With DFT-r2SCAN, we obtain for Ba3Lu2O5I2 [I4/mmm] a unit cell volume of 551.3 Å³ and a number of atoms in the cell of 24.

Calculations on Hf2SnB2 [P-6m2] with DFT-r2SCAN yield a unit cell volume of 72.85 Å³ and a number of formula units Z of 1.

Calculations on NaAgMnTe2 [Cm] with MACE-MPA-0 (machine-learned potential) yield a cell volume V (Z = 2) of 287.1 Å³ and a volume per atom of 28.71 Å³.

Calculations on CoPSe [Pbca] with DFT-r2SCAN yield a unit cell volume of 353.2 Å³ and a number of formula units Z of 8.